Computed values

Within rev-vdW-DF2, Mo3 Te8 W1 (space group Imm2, orthorhombic) is found to have a unit cell volume (24 atoms) of 609.1 Å³.
Y2AuCuSb4 (space group P-4m2) was studied in PET-MAD-S 1.6 (machine-learned potential), where its conventional cell volume (8 atoms) equals 188.8 Å³.
Within DFT-r2SCAN, Sc10Ge3Bi3 (space group P-62m) is found to have a conventional cell volume (16 atoms) of 355.0 Å³.
Cu2Ga2Te3S (space group C2) was studied in DFT-PBEsol, where its unit cell volume equals 390.1 Å³ and its number of formula units Z equals 2.
hexagonal Li3P (space group P63/mmc) was studied in PBE+D3, where its cell volume V (Z = 2) equals 111.1 Å³ and its volume per atom equals 13.88 Å³.
Li1 Ni1 S2 Se2 (space group P2/m, monoclinic) was studied in PET-OMat-S (machine-learned potential), where its conventional cell volume equals 109.3 Å³ and its number of formula units Z equals 1.
Co3 Nb2 Si1 (space group P6₃/mmc, hexagonal) was studied in DFT-PBEsol, where its unit-cell volume (Z = 2) equals 149.4 Å³.
Sc2CuGa8 (space group P4/mmm) was studied in DFT-PBE, where its cell volume (11 atoms) equals 191.6 Å³.